Computed values

According to r2SCAN+SOC, mobile electrons in α-quartz germanium oxide has a Seebeck coefficient at 600 K and a carrier concentration of 1e+18 cm⁻³ of -471 μV/K, a Seebeck coefficient at 600 K and a carrier concentration of 1e+19 cm⁻³ of -277 μV/K and a Seebeck coefficient at 600 K and a carrier concentration of 1e+20 cm⁻³ of -109 μV/K. According to r2SCAN+SOC, mobile electrons in P-gold monobromide has a Seebeck coefficient at 600 K and a carrier concentration of 1e+18 cm⁻³ of -601 μV/K, a Seebeck coefficient at 600 K and a carrier concentration of 1e+19 cm⁻³ of -406 μV/K, a Seebeck coefficient at 600 K and a carrier concentration of 1e+20 cm⁻³ of -239 μV/K and a Seebeck coefficient at 600 K and a carrier concentration of 1e+21 cm⁻³ of -126 μV/K. At the r2SCAN+SOC level, mobile electrons in YAsS [No. 62] (remark: The undoped crystal's own electrons and holes change the coefficient by 10 μV/K or more up to 10¹⁹ per cm³ at 300 K, up to 10²⁰ at 600 K and up to 10²⁰ at 900 K, and the second set's often at heavier doping and lower temperature too. Those values hang on the gap, and on giving electrons and holes the same relaxation time. r2SCAN usually makes a gap too narrow) shows a Seebeck coefficient at 600 K and a carrier concentration of 1e+18 cm⁻³ of -74 μV/K, a Seebeck coefficient at 600 K and a carrier concentration of 1e+19 cm⁻³ of -119 μV/K, a Seebeck coefficient at 600 K and a carrier concentration of 1e+20 cm⁻³ of -159 μV/K and a Seebeck coefficient at 600 K and a carrier concentration of 1e+21 cm⁻³ of -45 μV/K. According to r2SCAN+SOC, holes in LiHC2O2 [P-1] has a Seebeck coefficient at 600 K and a carrier concentration of 1e+18 cm⁻³ of 848 μV/K, a Seebeck coefficient at 600 K and a carrier concentration of 1e+19 cm⁻³ of 649 μV/K, a Seebeck coefficient at 600 K and a carrier concentration of 1e+20 cm⁻³ of 451 μV/K and a Seebeck coefficient at 600 K and a carrier concentration of 1e+21 cm⁻³ of 255 μV/K. According to HSE06+SOC, holes in HfV2O7 [Pa-3] (remark: The holes are so heavy that they may hop rather than move in bands, which the calculation assumes) has a Seebeck coefficient at 600 K and a carrier concentration of 1e+18 cm⁻³ of 807 μV/K, a Seebeck coefficient at 600 K and a carrier concentration of 1e+19 cm⁻³ of 608 μV/K, a Seebeck coefficient at 600 K and a carrier concentration of 1e+20 cm⁻³ of 410 μV/K and a Seebeck coefficient at 600 K and a carrier concentration of 1e+21 cm⁻³ of 207 μV/K. According to HSE06+SOC, hole-type charge carriers in cesium hexafluoroniobate [No. 148] (remark: The holes are so heavy that they may hop rather than move in bands, which the calculation assumes) has a Seebeck coefficient at 600 K and a carrier concentration of 1e+18 cm⁻³ of 906 μV/K, a Seebeck coefficient at 600 K and a carrier concentration of 1e+19 cm⁻³ of 708 μV/K, a Seebeck coefficient at 600 K and a carrier concentration of 1e+20 cm⁻³ of 509 μV/K and a Seebeck coefficient at 600 K and a carrier concentration of 1e+21 cm⁻³ of 311 μV/K. According to r2SCAN+SOC, hole-type charge carriers in 1:2 ordered perovskite barium calcium niobate has a Seebeck coefficient at 600 K and a carrier concentration of 1e+18 cm⁻³ of 818 μV/K, a Seebeck coefficient at 600 K and a carrier concentration of 1e+19 cm⁻³ of 619 μV/K, a Seebeck coefficient at 600 K and a carrier concentration of 1e+20 cm⁻³ of 421 μV/K and a Seebeck coefficient at 600 K and a carrier concentration of 1e+21 cm⁻³ of 223 μV/K. At the HSE06+SOC level, mobile electrons in mercury(II) molybdate [No. 15] shows a Seebeck coefficient at 600 K and a carrier concentration of 1e+18 cm⁻³ of -718 μV/K, a Seebeck coefficient at 600 K and a carrier concentration of 1e+19 cm⁻³ of -520 μV/K, a Seebeck coefficient at 600 K and a carrier concentration of 1e+20 cm⁻³ of -326 μV/K and a Seebeck coefficient at 600 K and a carrier concentration of 1e+21 cm⁻³ of -154 μV/K. At the r2SCAN+SOC level, mobile electrons in Ba₆Te₅Se [No. 12] shows a Seebeck coefficient at 600 K and a carrier concentration of 1e+18 cm⁻³ of -579 μV/K, a Seebeck coefficient at 600 K and a carrier concentration of 1e+19 cm⁻³ of -382 μV/K, a Seebeck coefficient at 600 K and a carrier concentration of 1e+20 cm⁻³ of -192 μV/K and a Seebeck coefficient at 600 K and a carrier concentration of 1e+21 cm⁻³ of -55 μV/K. At the r2SCAN+SOC level, electrons in PbSb2O6-type SrSb2O6 [P-31m] shows a Seebeck coefficient at 600 K and a carrier concentration of 1e+18 cm⁻³ of -475 μV/K, a Seebeck coefficient at 600 K and a carrier concentration of 1e+19 cm⁻³ of -280 μV/K and a Seebeck coefficient at 600 K and a carrier concentration of 1e+20 cm⁻³ of -112 μV/K. According to r2SCAN+SOC, mobile electrons in La₆WO₁₂ [No. 148] (remark: The electrons are so heavy that they may hop rather than move in bands, which the calculation assumes) has a Seebeck coefficient at 600 K and a carrier concentration of 1e+18 cm⁻³ of -773 μV/K, a Seebeck coefficient at 600 K and a carrier concentration of 1e+19 cm⁻³ of -574 μV/K, a Seebeck coefficient at 600 K and a carrier concentration of 1e+20 cm⁻³ of -375 μV/K and a Seebeck coefficient at 600 K and a carrier concentration of 1e+21 cm⁻³ of -169 μV/K. At the r2SCAN+SOC level, hole-type charge carriers in bismuth telluride chloride [No. 186] (remark: The undoped crystal's own electrons and holes change the coefficient by 10 μV/K or more up to 10¹⁸ per cm³ at 600 K and up to 10¹⁹ at 900 K, and the second set's often at heavier doping and lower temperature too. Those values, of which some even have their sign reversed, hang on the gap, and on giving electrons and holes the same relaxation time. r2SCAN usually makes a gap too narrow. HSE06 gives these bands a gap of 0.78 eV) shows a Seebeck coefficient at 600 K and a carrier concentration of 1e+18 cm⁻³ of 484 μV/K, a Seebeck coefficient at 600 K and a carrier concentration of 1e+19 cm⁻³ of 302 μV/K, a Seebeck coefficient at 600 K and a carrier concentration of 1e+20 cm⁻³ of 143 μV/K and a Seebeck coefficient at 600 K and a carrier concentration of 1e+21 cm⁻³ of 72 μV/K. At the r2SCAN+SOC level, mobile electrons in β-germanium(IV) nitride shows a Seebeck coefficient at 600 K and a carrier concentration of 1e+18 cm⁻³ of -411 μV/K, a Seebeck coefficient at 600 K and a carrier concentration of 1e+19 cm⁻³ of -220 μV/K and a Seebeck coefficient at 600 K and a carrier concentration of 1e+20 cm⁻³ of -74 μV/K. According to r2SCAN+SOC, hole-type charge carriers in wurtzite-derived Mg₂SbN₃ has a Seebeck coefficient at 600 K and a carrier concentration of 1e+18 cm⁻³ of 716 μV/K, a Seebeck coefficient at 600 K and a carrier concentration of 1e+19 cm⁻³ of 518 μV/K, a Seebeck coefficient at 600 K and a carrier concentration of 1e+20 cm⁻³ of 326 μV/K and a Seebeck coefficient at 600 K and a carrier concentration of 1e+21 cm⁻³ of 168 μV/K. According to r2SCAN+SOC, hole-type charge carriers in ordered Ba₁.₅Sr₀.₅ZnWO₆ [No. 160] has a Seebeck coefficient at 600 K and a carrier concentration of 1e+18 cm⁻³ of 788 μV/K, a Seebeck coefficient at 600 K and a carrier concentration of 1e+19 cm⁻³ of 590 μV/K, a Seebeck coefficient at 600 K and a carrier concentration of 1e+20 cm⁻³ of 392 μV/K and a Seebeck coefficient at 600 K and a carrier concentration of 1e+21 cm⁻³ of 198 μV/K. At the r2SCAN+SOC level, mobile electrons in Ag₂BeGeSe₄ [No. 82] shows a Seebeck coefficient at 600 K and a carrier concentration of 1e+18 cm⁻³ of -362 μV/K, a Seebeck coefficient at 600 K and a carrier concentration of 1e+19 cm⁻³ of -190 μV/K and a Seebeck coefficient at 600 K and a carrier concentration of 1e+20 cm⁻³ of -115 μV/K. At the r2SCAN+SOC level, hole-type charge carriers in marcasite-type iron diselenide (remark: The undoped crystal's own electrons and holes change the coefficient by 10 μV/K or more up to 10¹⁸ per cm³ at 600 K and up to 10¹⁹ at 900 K, and the second set's often at heavier doping and lower temperature too. Those values hang on the gap, and on giving electrons and holes the same relaxation time. r2SCAN usually makes a gap too narrow) shows a Seebeck coefficient at 600 K and a carrier concentration of 1e+18 cm⁻³ of 644 μV/K, a Seebeck coefficient at 600 K and a carrier concentration of 1e+19 cm⁻³ of 474 μV/K, a Seebeck coefficient at 600 K and a carrier concentration of 1e+20 cm⁻³ of 287 μV/K and a Seebeck coefficient at 600 K and a carrier concentration of 1e+21 cm⁻³ of 158 μV/K. At the r2SCAN+SOC level, hole-type charge carriers in Ba₂TiS₄ [No. 11] shows a Seebeck coefficient at 600 K and a carrier concentration of 1e+18 cm⁻³ of 713 μV/K, a Seebeck coefficient at 600 K and a carrier concentration of 1e+19 cm⁻³ of 515 μV/K, a Seebeck coefficient at 600 K and a carrier concentration of 1e+20 cm⁻³ of 317 μV/K and a Seebeck coefficient at 600 K and a carrier concentration of 1e+21 cm⁻³ of 123 μV/K. At the r2SCAN+SOC level, electrons in PbTa2V2O11 [R-3m] shows a Seebeck coefficient at 600 K and a carrier concentration of 1e+18 cm⁻³ of -654 μV/K, a Seebeck coefficient at 600 K and a carrier concentration of 1e+19 cm⁻³ of -457 μV/K, a Seebeck coefficient at 600 K and a carrier concentration of 1e+20 cm⁻³ of -270 μV/K and a Seebeck coefficient at 600 K and a carrier concentration of 1e+21 cm⁻³ of -134 μV/K. At the HSE06+SOC level, mobile electrons in BaAgF₅ [No. 2] (remark: The electrons are so heavy that they may hop rather than move in bands, which the calculation assumes) shows a Seebeck coefficient at 600 K and a carrier concentration of 1e+18 cm⁻³ of -823 μV/K, a Seebeck coefficient at 600 K and a carrier concentration of 1e+19 cm⁻³ of -625 μV/K, a Seebeck coefficient at 600 K and a carrier concentration of 1e+20 cm⁻³ of -426 μV/K and a Seebeck coefficient at 600 K and a carrier concentration of 1e+21 cm⁻³ of -226 μV/K. According to HSE06+SOC, mobile electrons in Ba₇In₂Se₆F₈ [No. 12] has a Seebeck coefficient at 600 K and a carrier concentration of 1e+18 cm⁻³ of -515 μV/K, a Seebeck coefficient at 600 K and a carrier concentration of 1e+19 cm⁻³ of -319 μV/K and a Seebeck coefficient at 600 K and a carrier concentration of 1e+20 cm⁻³ of -135 μV/K. According to HSE06+SOC, hole-type charge carriers in Ta₂Rh₂GaSb [No. 122] has a Seebeck coefficient at 600 K and a carrier concentration of 1e+18 cm⁻³ of 669 μV/K, a Seebeck coefficient at 600 K and a carrier concentration of 1e+19 cm⁻³ of 472 μV/K, a Seebeck coefficient at 600 K and a carrier concentration of 1e+20 cm⁻³ of 288 μV/K and a Seebeck coefficient at 600 K and a carrier concentration of 1e+21 cm⁻³ of 159 μV/K. According to HSE06+SOC, mobile electrons in anti-Ruddlesden-Popper Sr₄P₂O [No. 139] has a Seebeck coefficient at 600 K and a carrier concentration of 1e+18 cm⁻³ of -452 μV/K, a Seebeck coefficient at 600 K and a carrier concentration of 1e+19 cm⁻³ of -258 μV/K and a Seebeck coefficient at 600 K and a carrier concentration of 1e+20 cm⁻³ of -97 μV/K. At the HSE06+SOC level, holes in In2F3 [C2/m] shows a Seebeck coefficient at 600 K and a carrier concentration of 1e+18 cm⁻³ of 611 μV/K, a Seebeck coefficient at 600 K and a carrier concentration of 1e+19 cm⁻³ of 413 μV/K, a Seebeck coefficient at 600 K and a carrier concentration of 1e+20 cm⁻³ of 222 μV/K and a Seebeck coefficient at 600 K and a carrier concentration of 1e+21 cm⁻³ of 65 μV/K. According to HSE06+SOC, mobile electrons in Ag₃(PF₆)F₂ [No. 21] has a Seebeck coefficient at 600 K and a carrier concentration of 1e+18 cm⁻³ of -549 μV/K, a Seebeck coefficient at 600 K and a carrier concentration of 1e+19 cm⁻³ of -352 μV/K, a Seebeck coefficient at 600 K and a carrier concentration of 1e+20 cm⁻³ of -168 μV/K and a Seebeck coefficient at 600 K and a carrier concentration of 1e+21 cm⁻³ of -43 μV/K. At the r2SCAN+SOC level, mobile electrons in arsenopyrite-type FeAsSe (remark: The undoped crystal's own electrons and holes change the coefficient by 10 μV/K or more up to 10¹⁹ per cm³ at 600 K and up to 10²⁰ at 900 K, and the second set's often at heavier doping and lower temperature too. Those values hang on the gap, and on giving electrons and holes the same relaxation time. r2SCAN usually makes a gap too narrow) shows a Seebeck coefficient at 600 K and a carrier concentration of 1e+18 cm⁻³ of -144 μV/K, a Seebeck coefficient at 600 K and a carrier concentration of 1e+19 cm⁻³ of -488 μV/K, a Seebeck coefficient at 600 K and a carrier concentration of 1e+20 cm⁻³ of -365 μV/K and a Seebeck coefficient at 600 K and a carrier concentration of 1e+21 cm⁻³ of -191 μV/K. According to HSE06+SOC, hole-type charge carriers in As₂Te₃O₁₁ [No. 2] has a Seebeck coefficient at 600 K and a carrier concentration of 1e+18 cm⁻³ of 727 μV/K, a Seebeck coefficient at 600 K and a carrier concentration of 1e+19 cm⁻³ of 529 μV/K, a Seebeck coefficient at 600 K and a carrier concentration of 1e+20 cm⁻³ of 332 μV/K and a Seebeck coefficient at 600 K and a carrier concentration of 1e+21 cm⁻³ of 150 μV/K. According to r2SCAN+SOC, hole-type charge carriers in CsSbS₂ [No. 14] has a Seebeck coefficient at 600 K and a carrier concentration of 1e+18 cm⁻³ of 769 μV/K, a Seebeck coefficient at 600 K and a carrier concentration of 1e+19 cm⁻³ of 570 μV/K, a Seebeck coefficient at 600 K and a carrier concentration of 1e+20 cm⁻³ of 372 μV/K and a Seebeck coefficient at 600 K and a carrier concentration of 1e+21 cm⁻³ of 174 μV/K. According to HSE06+SOC, electrons in Ca2PtSnO6 [P21/c] has a Seebeck coefficient at 600 K and a carrier concentration of 1e+18 cm⁻³ of -685 μV/K, a Seebeck coefficient at 600 K and a carrier concentration of 1e+19 cm⁻³ of -487 μV/K, a Seebeck coefficient at 600 K and a carrier concentration of 1e+20 cm⁻³ of -292 μV/K and a Seebeck coefficient at 600 K and a carrier concentration of 1e+21 cm⁻³ of -117 μV/K. At the HSE06+SOC level, electrons in PtSnO4 [I41md] shows a Seebeck coefficient at 600 K and a carrier concentration of 1e+18 cm⁻³ of -602 μV/K, a Seebeck coefficient at 600 K and a carrier concentration of 1e+19 cm⁻³ of -406 μV/K, a Seebeck coefficient at 600 K and a carrier concentration of 1e+20 cm⁻³ of -224 μV/K and a Seebeck coefficient at 600 K and a carrier concentration of 1e+21 cm⁻³ of -111 μV/K. At the HSE06+SOC level, electrons in K2NaGaAs2 [Ibam] shows a Seebeck coefficient at 600 K and a carrier concentration of 1e+18 cm⁻³ of -411 μV/K, a Seebeck coefficient at 600 K and a carrier concentration of 1e+19 cm⁻³ of -242 μV/K, a Seebeck coefficient at 600 K and a carrier concentration of 1e+20 cm⁻³ of -171 μV/K and a Seebeck coefficient at 600 K and a carrier concentration of 1e+21 cm⁻³ of -108 μV/K. At the r2SCAN+SOC level, hole-type charge carriers in SrLaCuTe₂S [No. 63] (remark: The undoped crystal's own electrons and holes change the coefficient by 10 μV/K or more up to 10¹⁸ per cm³ at 900 K, and the second set's often at heavier doping and lower temperature too. Those values hang on the gap, and on giving electrons and holes the same relaxation time. r2SCAN usually makes a gap too narrow. HSE06 gives these bands a gap of 1.07 eV) shows a Seebeck coefficient at 600 K and a carrier concentration of 1e+18 cm⁻³ of 594 μV/K, a Seebeck coefficient at 600 K and a carrier concentration of 1e+19 cm⁻³ of 399 μV/K, a Seebeck coefficient at 600 K and a carrier concentration of 1e+20 cm⁻³ of 218 μV/K and a Seebeck coefficient at 600 K and a carrier concentration of 1e+21 cm⁻³ of 87 μV/K.